{"compound": "Fe55Ni22W11B12 amorphous alloy (at.%)", "method": "DFT (r2SCAN)", "remark": "a learned potential made the glass", "density (d) [g/cm³]": 9.526, "average number of nearest neighbors per atom": 12.295, "bond length averaged over all bonds [Å]": 2.530, "energy of formation [eV/atom]": 0.109}
{"compound": "C2/m As2Te3(100) on Fd-3m Ge(100)", "method": "r²SCAN+rVV10", "ideal work of separation [J m-2]": 0.77, "shortest interatomic distance across the interface [Å]": 2.34, "interfacial dipole [eV]": -0.31}
{"compound": "Fr2FeTe2", "space_group": "Ibam", "method": "r²SCAN+rVV10", "mean-field ordering temperature [K]": 721, "paramagnetic Curie–Weiss temperature [K]": 721, "energy width of the spin-wave spectrum [meV]": 140}
{"compound": "La2YIn", "space_group": "I4/mmm", "method": "DFT (r2SCAN)", "ρλ along the worst axis [×10⁻¹⁶ Ω m²]": 19.2}
{"compound": "InAlN2", "space_group": "Pmc21", "system": "(110) surface, ending in InAlN2 over InAlN2, from the bulk band edges", "method": "hybrid DFT (HSE06)", "VBM depth below vacuum [eV]": 5.88}
{"compound": "W5Rh6Pt", "space_group": "Immm", "method": "DFT (r2SCAN)", "average QTAIM charge of W [e]": 0.79, "average QTAIM charge of Rh [e]": -0.54, "average QTAIM charge of Pt [e]": -0.71}
{"compound": "NaFe(PO4)F", "space_group": "C2/c", "method": "r²SCAN+U", "energy offset ΔE to the next same-spin valence band [eV]": 0.25}
{"compound": "CsSrF3", "space_group": "R-3c", "system": "neutral F vacancy, 30-atom cell", "method": "r²SCAN+D3(BJ)", "total magnetic moment per cell [Bohr magnetons]": 1, "maximum local spin moment [Bohr magnetons]": 0.039}
{"compound": "Sc7Ru3", "space_group": "C2/m", "method": "DFT (r2SCAN)", "ρλ along the worst axis [×10⁻¹⁶ Ω m²]": 28.1}
{"compound": "NiPtSi", "space_group": "Pnma", "method": "DFT (r2SCAN)", "density of states at the Fermi level [per eV per atom]": 0.54}
{"compound": "LiTl(SeO4)2", "space_group": "C2/m", "method": "DFT (r2SCAN)", "electron effective mass for density of states calculations [m_0]": 0.56, "NC (300 K) [cm⁻³]": 1.1e+19, "energy distance from the lowest conduction band to the next [eV]": 2.90, "effective hole mass [m_0]": 2.8, "effective hole mass for density of states calculations [m_0]": 3.9, "valence-band effective DOS at 300 K [cm⁻³]": 1.9e+20}
{"compound": "Pb5Se4Te", "space_group": "R3m", "method": "DFT (r2SCAN)", "theoretical density [g/cm³]": 7.293, "mean nearest-neighbor separation [Å]": 2.863, "a-axis lattice constant [Å]": 5.284, "lattice parameter c [Å]": 41.80, "mean Pb-site bond distance (CN = 4) [Å]": 3.005}
{"compound": "a-Hf0.6Al0.25Sc0.15O0.72N0.72", "method": "r²SCAN+rVV10", "remark": "a learned potential made the glass; this method failed its lab check; its conductivities tend to be low", "Allen-Feldman thermal conductivity at 300 K [W m⁻¹ K⁻¹]": 0.795, "thermal diffusivity at 300 K [mm²/s]": 0.329}
{"compound": "GaAl3N4", "space_group": "P-43m", "system": "Mg atom occupying an Al lattice site", "method": "r²SCAN with HSE06 band edges", "remark": "further charges may be stable", "unpaired electron number in the q = 0 state": 1, "unpaired electron number in the q = -1 state": 0.00}
{"compound": "Ta2Nb5V5", "space_group": "P2/m", "system": "1/1 superlattice", "method": "DFT (r2SCAN)", "mean density of states in a window of roughly ±0.4 eV centred on EF [states/eV per atom]": 1.456}
{"compound": "NdZnIn", "space_group": "P63/mmc", "method": "DFT (r2SCAN)", "ħω_p [eV]": 3.20, "rms Fermi velocity ⟨v_F²⟩^(1/2) [×10⁵ m/s]": 4.29, "bulk resistivity × electron mean free path [×10⁻¹⁶ Ω m²]": 25.7, "lowest Drude plasma frequency [eV]": 2.00, "maximum Drude plasma frequency [eV]": 3.66, "resistivity–mean free path product along the best axis [×10⁻¹⁶ Ω m²]": 21.2}
{"compound": "C6H8FeN10O2S2", "space_group": "C2/c", "method": "r²SCAN+rVV10", "density of states at the Fermi level [per eV per atom]": 0.10}
{"compound": "Mg7NiO8", "space_group": "P4/mmm", "method": "r²SCAN+U", "root-mean-square displacement of magnesium along the c axis at 298 K [Å]": 0.063, "√⟨u_⊥c²⟩ of Mg at 298 K [Å]": 0.063, "root-mean-square displacement of nickel along the c axis at 298 K [Å]": 0.058, "√⟨u_⊥c²⟩ of Ni at 298 K [Å]": 0.058, "root-mean-square displacement of oxygen along the c axis at 298 K [Å]": 0.063, "√⟨u_⊥c²⟩ of O at 298 K [Å]": 0.063}
{"compound": "Sr3OS2", "space_group": "C2/c", "method": "DFT (r2SCAN)", "energy above the convex hull [meV atom⁻¹]": 114, "cohesive energy Ec [eV/atom]": 4.88, "theoretical density [g/cm³]": 3.90}
{"compound": "Pd7SnSi2", "space_group": "I4/mmm", "method": "DFT (r2SCAN)", "11 component of the elastic stiffness tensor in Voigt notation [GPa]": 238, "12 component of the elastic stiffness tensor in Voigt notation [GPa]": 168, "13 component of the elastic stiffness tensor in Voigt notation [GPa]": 120, "33 component of the elastic stiffness tensor in Voigt notation [GPa]": 260, "44 component of the elastic stiffness tensor in Voigt notation [GPa]": 48.9, "66 component of the elastic stiffness tensor in Voigt notation [GPa]": 103}
{"compound": "Ca2AuSb", "space_group": "Fm-3m", "system": "Ca vacancy, in the growth that favours it most", "method": "r²SCAN+rVV10 with HSE06 band edges", "defect formation energy at the valence band maximum (q = 0) [eV]": 0.67, "defect formation energy at the valence band maximum (q = -1) [eV]": 0.67, "defect formation energy at the valence band maximum (q = -2) [eV]": 0.67}
{"compound": "Cu2Te2O5Br2", "space_group": "P-4", "method": "r²SCAN+U", "average QTAIM charge of Cu [e]": 1.14, "average QTAIM charge of Te [e]": 2.39, "average QTAIM charge of Br [e]": -0.54, "average QTAIM charge of O [e]": -1.20}
{"compound": "Mn3Al9Ge", "space_group": "P63/mmc", "method": "DFT (r2SCAN)", "density of states at the Fermi level [per eV per atom]": 0.50}
{"compound": "BaTh2P2Se2", "space_group": "I-4", "method": "HSE06 with spin-orbit coupling", "calculated energy band gap [eV]": 1.27}
{"compound": "Rh2AgZn3", "space_group": "Cmmm", "method": "DFT-PBEsol", "elastic Debye temperature θD [K]": 368.6}
{"compound": "Sc2TaRh5B2", "space_group": "P4/mbm", "method": "DFT (r2SCAN)", "interband ε2 averaged over 800–2500 nm": 26}
{"compound": "BiInSe2", "space_group": "R3m", "method": "r²SCAN+rVV10 and r²SCAN", "mean LO phonon frequency ωLO [meV]": 18}
{"compound": "Zr2GeO2", "space_group": "Pmma", "method": "DFT (r2SCAN)", "net magnetic moment μ [μ_B/atom]": 0.00}
{"compound": "B5N2P2As", "space_group": "I-4m2", "system": "pressurized to 2.5 GPa", "method": "B3PW91", "calculated energy band gap [eV]": 1.57}
{"compound": "SrMg2ZnIn", "space_group": "I4mm", "method": "DFT (r2SCAN)", "unscreened intraband plasma energy [eV]": 5.96, "minimum unscreened plasma energy over polarizations [eV]": 5.89, "lowest plasmon energy [eV]": 10.75, "plasmonic figure of merit −ε′/ε″ at 633 nm": 0.83, "solar absorptance αs (opaque) [%]": 32, "luminous transmittance of a 10 nm thick film [%]": 34}
{"compound": "Pb", "space_group": "Fm-3m", "observed": "bulk modulus = 41 GPa (approximate)", "method": "SCAN", "K0 [GPa]": 46}
{"compound": "La2O(CN2)2", "space_group": "C2/c", "method": "hybrid DFT (HSE06)", "calculated minimum direct energy gap [eV]": 4.75, "calculated Eg^SOC [eV]": 4.53}